First-principles data

Calculations on AgGeSb<sub>2</sub> (P6<sub>3</sub>/mmc, no. 194) with r²SCAN+rVV10 yield a conventional cell volume (Z = 2) of 189.3 Å³.

Calculations on Ag<sub>2</sub>Gd (I4/mmm, no. 139) with GGA-PBE yield a unit cell volume of 134.2 Å³ and a number of atoms in the cell of 6.